DFT results

Al₆Ga₁₂Mo [No. 148] by r2SCAN meta-GGA → interband ε2 (3 eV) 23, interband ε2 (5 eV) 5.3
Ca6Cu2Si7 [C2/m] by r2SCAN meta-GGA → interband ε2 (0.5 eV) 31, interband ε2 (0.75 eV) 16, interband ε2 (1 eV) 14, interband ε2 (1.25 eV) 12, interband ε2 (1.5 eV) 11, interband ε2 (2 eV) 13
Ga₂Co₃CrV₂ [No. 224] by r2SCAN meta-GGA → interband ε2 (0.5 eV) 49, interband ε2 (0.75 eV) 22, interband ε2 (1 eV) 16, interband ε2 (1.25 eV) 17, interband ε2 (1.5 eV) 20, interband ε2 (2 eV) 31
Ga₇Cu₅Sr [No. 44] by r2SCAN meta-GGA → interband ε2 (3 eV) 13, interband ε2 (5 eV) 6.9
Al₄PtSr [No. 63] by r2SCAN meta-GGA → interband ε2 (3 eV) 13, interband ε2 (5 eV) 5.5
Pt₃Rh₃Mo₂ [No. 187] by r2SCAN meta-GGA → interband ε2 (0.5 eV) 114, interband ε2 (0.75 eV) 63, interband ε2 (1 eV) 54, interband ε2 (1.25 eV) 46, interband ε2 (1.5 eV) 48, interband ε2 (2 eV) 44
NiTaS₃ [No. 11] by r2SCAN+rVV10 → interband ε2 (0.5 eV) 30, interband ε2 (0.75 eV) 19, interband ε2 (1 eV) 12, interband ε2 (1.25 eV) 9.8, interband ε2 (1.5 eV) 9.4, interband ε2 (2 eV) 8.1
ZnSr₂Na₂ [No. 139] by r2SCAN meta-GGA → interband ε2 (3 eV) 1.9, interband ε2 (5 eV) 2.0